Calculated properties

* Al4C2SeS (I-4), p-type conduction: HSE06+SOC peak thermoelectric power factor per relaxation time at 300 K 24 ×10¹⁰ W/(m K² s), peak thermoelectric power factor per relaxation time at 600 K 68 ×10¹⁰ W/(m K² s), peak thermoelectric power factor per relaxation time at 900 K 110 ×10¹⁰ W/(m K² s)
* AgMgGaF6 (P-31c), p-type conduction: HSE06+SOC (remark: The holes are so heavy that they may hop rather than move in bands, which the calculation assumes) thermopower S with 1e+18 carriers/cm³ at 300 K 801 μV/K, thermopower S with 1e+19 carriers/cm³ at 300 K 603 μV/K, thermopower S with 1e+20 carriers/cm³ at 300 K 404 μV/K, thermopower S with 1e+21 carriers/cm³ at 300 K 205 μV/K
* rock-salt ScS (Fm-3m), +1.2% uniaxial strain along [110]: PBEsol wavenumber of the lowest-lying optical phonon at the Brillouin zone centre (negative if imaginary) 319.9 cm⁻¹
* TlGaTe2 (thallium gallium telluride) (I4/mcm): r²SCAN+rVV10 formation energy per atom -0.4 eV/atom
* BaRuGe2 (P21/m): r2SCAN (remark: elastically unstable) theoretical density 7.06 g/cm3
* La4TiO4Se4 (C2/m), p-type conduction: r²SCAN+SOC (remark: The undoped crystal's own electrons and holes change the coefficient by 10 μV/K or more up to 10¹⁸ per cm³ at 600 K and up to 10¹⁹ at 900 K, and the second set's often at heavier doping and lower temperature too. Those values, of which some even have their sign reversed, hang on the gap, and on giving electrons and holes the same relaxation time. r2SCAN usually makes a gap too narrow. HSE06 gives these bands a gap of 1.42 eV) thermopower S with 1e+18 carriers/cm³ at 600 K 603 μV/K, thermopower S with 1e+19 carriers/cm³ at 600 K 506 μV/K, thermopower S with 1e+20 carriers/cm³ at 600 K 310 μV/K, thermopower S with 1e+21 carriers/cm³ at 600 K 119 μV/K
* MoBO3 (Cmcm): r²SCAN+U largest atomic magnetic moment 1.80 μ_B, magnetic polarization J 0.00 T, magnetic energy difference ΔE = E_other − EFM (lowest-energy other order) -17 meV per magnetic atom
* Zr2CN (P4/mmm): r2SCAN lightness (L*) 57, colour parameter a* 17, CIELAB b* (+ yellow, − blue) 0.00, chroma in the CIE L*a*b* colour space 17
* Rb3In3RhO8 (R-3m): r2SCAN first-neighbor distance r(Rh–O) 2.04 Å, first-neighbor distance r(In–O) 2.18 Å, first-neighbor distance r(Rb–O) 2.84 Å
* Ni2CuSi2 (P21/m): r2SCAN atomic volume 12 A^3/atom
* Ti2CuB2 (Cmmm): r2SCAN absorptive part of the interband relative permittivity at 0.5 eV 35, absorptive part of the interband relative permittivity at 0.75 eV 26, absorptive part of the interband relative permittivity at 1 eV 25, absorptive part of the interband relative permittivity at 1.25 eV 20, absorptive part of the interband relative permittivity at 1.5 eV 20, absorptive part of the interband relative permittivity at 2 eV 18
* Cu2BiMnSe4 (I-42m): LDA computed band-gap energy 0.0 eV
* Ba2TiSe3S (Immm): r²SCAN+rVV10 (remark: has imaginary modes; may be too low, without LO-TO splitting) high-frequency edge of the phonon DOS 386 cm⁻¹
* Cd2HgTe3 (Cc), (010) facet, 20.7 Å slab: HSE06 computed band-gap energy 1.4 eV
* In4Se3 (tetraindium triselenide) (Pnnm), F_Se defect, 4g position, fractional coordinates 0.34, 0.42, 0, growth environment where the defect forms most readily: r²SCAN+rVV10 with HSE06 band edges defect formation energy at the valence band maximum (q = +1) 0.22 eV, defect formation energy at the valence band maximum (q = 0) 0.81 eV, defect formation energy at the valence band maximum (q = -1) 1.67 eV
* F-43m AlAs(111)A on F-43m GaAs(111)B, fit 3: r²SCAN+rVV10 work of separation (WoS) 2.59 J/m2, closest atomic contact across the interface 2.45 Å, interface dipole -0.466 eV